{"formula": "TlAgHfSe3", "sg": "P2_1/m, no. 11", "xc": "r2SCAN+rVV10", "number of electrons in occupied 4p states per Se atom": 4.6, "centre of gravity of the occupied Se 4p states with respect to the top of the valence band [eV]": -2.74}
{"formula": "MgNiBr4", "sg": "R-3m", "xc": "HSE06 with spin-orbit coupling where it matters, at 300 K", "remark": "without spin-orbit coupling", "conduction-band DOS effective mass from HSE06 [m₀]": 5.21}
{"formula": "C12H10Br4", "sg": "P-1, no. 2", "xc": "r2SCAN+rVV10", "pressure coefficient of the band gap dE_g/dP [meV/GPa]": -99.6, "calculated V(dE_g/dV) [eV]": 1.14, "calculated hydrostatic deformation potential of the lowest direct gap (dE/d ln V) [eV]": 0.29, "bulk modulus [GPa]": 11.4}
{"formula": "BaMo(BO3)2", "sg": "P-1", "case": "(100) surface, ending in half a plane of O over B, O, half a plane of O and BaMo", "xc": "r2SCAN+U", "local magnetic moment of the topmost Mo atoms [Bohr magnetons]": 1.11}
{"formula": "VGa2F4", "sg": "I4/mmm", "xc": "DFT-PBEsol", "frequency of the lowest Γ-point optical mode (negative values denote imaginary frequencies) [cm^-1]": 44.50}
{"formula": "NpPd2Si2", "sg": "I4/mmm, no. 139", "xc": "rMS-RPBEl", "total magnetic moment per atom [μB per atom]": 0.00}
{"formula": "TiTeS", "sg": "P3m1", "xc": "r2SCAN+rVV10", "shear modulus G [GPa]": 22, "modulus of elasticity in tension [GPa]": 53}
{"formula": "Ti3MnCo4", "sg": "R-3m, no. 166", "xc": "DFT (r2SCAN)", "E_form [eV/atom]": -0.41}
{"formula": "MoCoP", "sg": "P2_1/m, no. 11", "xc": "DFT (r2SCAN)", "PDOS(E_F) of molybdenum 4d orbitals per eV per atom of Mo": 0.57, "PDOS(E_F) of cobalt 3d orbitals per eV per atom of Co": 0.50, "PDOS(E_F) of phosphorus 3p orbitals per eV per atom of P": 0.051}
{"formula": "P63/mmc GaS(0001) on R3m InSe(0001)", "xc": "r2SCAN+rVV10", "ideal work of separation (W_sep) [J/m²]": 0.207, "shortest nearest-neighbour distance across the interface [Å]": 3.56, "interfacial dipole [eV]": -0.0554}
{"formula": "Hf3Ge2 (110) (P4/mbm)/NaBr (110) (Fm-3m)", "xc": "r2SCAN+rVV10", "shortest nearest-neighbour distance across the interface [Å]": 2.72, "interfacial dipole [eV]": 2.13}
{"formula": "ThCoGa4", "sg": "Cmcm", "xc": "DFT (r2SCAN)", "distance between the nearest cobalt and gallium atoms [Å]": 2.31, "nearest-neighbour Ga–Ga distance [Å]": 2.54, "distance between the nearest thorium and gallium atoms [Å]": 3.02}
{"formula": "3R-copper(I) aluminate", "case": "magnesium on the aluminum site, in the growth limit that most favours this defect", "xc": "r2SCAN with HSE06 band edges", "remark": "further charges may be stable", "E_form at the VBM (q = -1) [eV]": 1.25}
{"formula": "melt-quenched amorphous TiO2/Al2O3-doped SiO2 (9.8 mol% TiO2 and 9.3 mol% Al2O3)", "xc": "DFT (r2SCAN)", "remark": "a learned potential made the glass", "calculated band gap (tail states included) [eV]": 3.507}
{"formula": "CeCdAsN", "sg": "P4/nmm, no. 129", "xc": "DFT (r2SCAN)", "m_e* in the ab plane [m₀]": 7.4, "electron mass parallel to the c-axis [m₀]": 4.5}
{"formula": "cubic CaVO3", "sg": "Pm-3m, no. 221", "xc": "WC", "density of electronic states g(E) within roughly 0.2 eV on either side of the Fermi level [states/eV per atom]": 0.312}
{"formula": "CaYRh2Ga", "sg": "Imm2", "xc": "DFT (r2SCAN)", "reflectance trough wavelength [nm]": 530, "reflectance at the dip [%]": 45}
{"formula": "Zr6IrCu5", "sg": "Cmmm, no. 65", "xc": "DFT (r2SCAN)", "number of electrons in occupied 4d states per Zr atom": 3.2, "occupied Zr 4d band center relative to the Fermi level [eV]": -2.19, "number of electrons in occupied 5d states per Ir atom": 7.9, "occupied Ir 5d band center relative to the Fermi level [eV]": -3.51, "number of electrons in occupied 3d states per Cu atom": 9.6, "occupied Cu 3d band center relative to the Fermi level [eV]": -3.33}
{"formula": "I4/mmm Cs2HgO2(110) on Fd-3m Si(100), fit 3", "xc": "r2SCAN+rVV10", "ideal work of separation (W_sep) [J/m²]": 1.64, "shortest nearest-neighbour distance across the interface [Å]": 1.60, "interfacial dipole [eV]": -2.29}
{"formula": "BaMgCdAs2", "sg": "P3m1, no. 156", "xc": "r2SCAN+rVV10", "density of states effective mass for electrons [m₀]": 0.12, "N_c at 300 K [cm^-3]": 1e+18, "energy distance from the lowest conduction band to the next [eV]": 0.91, "effective mass of holes [m₀]": 0.42, "hole DOS mass m_dh [m₀]": 0.85, "effective density of states in the valence band at 300 K [cm^-3]": 2e+19}
{"formula": "OsSb2 (101) (Pnnm)/PbS (100) (Fm-3m)", "xc": "r2SCAN+rVV10", "ideal work of separation (W_sep) [J/m²]": 0.950, "shortest nearest-neighbour distance across the interface [Å]": 2.38, "interfacial dipole [eV]": 0.846}
{"formula": "GeSi", "sg": "C2/m", "case": "at 600 K", "xc": "DFT (r2SCAN)", "κ_L [W/(m·K)]": 21, "κ_L (isotopically pure) [W/(m·K)]": 22, "lattice contribution to the thermal conductivity with 100 nm grains [W/(m·K)]": 7.4, "lattice contribution to the thermal diffusivity [mm²/s]": 11, "volumetric heat capacity at constant volume [MJ/(m³ K)]": 1.82, "heat-capacity-weighted anharmonic phonon linewidth as a percentage of frequency": 0.97}
{"formula": "MgTeF6", "sg": "R-3, no. 148", "xc": "DFT (r2SCAN)", "energy above the convex hull [meV atom⁻¹]": 101, "atomisation energy per atom [eV/atom]": 3.89, "calculated density [g/cm3]": 3.86, "SOC-corrected formation energy [eV/atom]": -2.721}
{"formula": "YMn2GeSi", "sg": "I4mm", "xc": "DFT (r2SCAN)", "V/N [Å3/atom]": 17.4}
{"formula": "AcBr2F", "sg": "R3m", "xc": "r2SCAN+rVV10", "⟨V_Bader⟩(Ac) [Å³]": 22.7, "⟨V_Bader⟩(Br) [Å³]": 39.1, "⟨V_Bader⟩(F) [Å³]": 12.9}
{"formula": "RaGdAgS3", "sg": "C2/m", "xc": "r2SCAN+rVV10 shifted to the HSE06 gap", "calculated absorption onset relative to the band gap [eV]": 0.55, "photon energy hν at the 10 per micron onset of direct absorption [eV]": 3.24, "optical absorption coefficient for vertical transitions at a wavelength of 589 nm [per μm]": 0.012, "ideal solar cell efficiency for a 0.5 μm thick absorber with direct absorption only [%]": 11.5}
{"formula": "Nb2SiC", "sg": "P63/mmc", "xc": "DFT (r2SCAN)", "maximum ρλ over the transport axes [×10⁻¹⁶ Ω m²]": 20.1}
{"formula": "KSc2F7", "sg": "Cmmm, no. 65", "case": "potassium vacancy, in the growth limit that most favours this defect", "xc": "r2SCAN with HSE06 band edges", "remark": "further charges may be stable", "defect formation enthalpy with the Fermi energy at midgap [eV]": -0.72}
{"formula": "C25H20Cl4O8S4Si", "sg": "I-4, no. 82", "xc": "r2SCAN+rVV10 shifted to the HSE06 gap", "ordinary refractive index at 589 nm": 1.82, "refractive index n in the crystallographic c direction at λ = 589 nm": 1.83}
{"formula": "SrCaCu4Al2", "sg": "P-6m2, no. 187", "xc": "DFT (r2SCAN)", "DOS at E_F [per eV per atom]": 0.40}
{"formula": "Zr3Mg2", "sg": "R-3m", "xc": "DFT-PBEsol", "V/N [Å3/atom]": 21.6}
{"formula": "SrFeP", "sg": "P4/nmm, no. 129", "xc": "r2SCAN+rVV10", "EFG tensor eigenvalue V_zz for P [×10²¹ V/m²]": -0.88, "EFG asymmetry parameter η at the P site": 0.01}